Simulation summary

hexagonal PbZnS₂ in P6₃mc, no. 186 was studied in PBEsol, where its mean electron mass equals 0.41 electron masses.

Within SCAN, trigonal ordered In₀.₅Al₀.₅P in P3m1, no. 156 is found to have a mean electron mass of 0.36 electron masses.

Within r2SCAN, tetragonal lithium carbodiimide in I4/mmm, no. 139 ((001) in-plane biaxial strain of +1.5%) is found to have a mean electron mass of 0.75 electron masses.

tetragonal InBN₂ in P4̄m2, no. 115 was studied in PW91, where its mean electron mass equals 0.17 electron masses.

cubic perovskite CsHgF3 in Pm-3m was studied in LDA+SOC, where its mean electron mass equals 0.31 electron masses.

cubic B₄Sb₃P in P4̄3m, no. 215 was studied in PBEsol+D3(BJ), where its mean electron mass equals 0.32 electron masses.

Within PBEsol, cubic Ca₃PbTe₄ in Pm3̄m, no. 221 is found to have a mean electron mass of 0.13 electron masses.

Within mBJ, cubic antiperovskite potassium auride oxide ((001) in-plane biaxial strain of -1.5%, no out-of-plane cell relaxation) (remark: doubtful) is found to have a mean electron mass of 0.51 electron masses.